Calculations on Sr20Ge11(110) (space group Amm2, orthorhombic) with r²SCAN (remark: on (110), C next to Sr, H to Ge) yield an E_ads(dissociated CH4, adjacent fragments, r2SCAN) of -0.17 eV.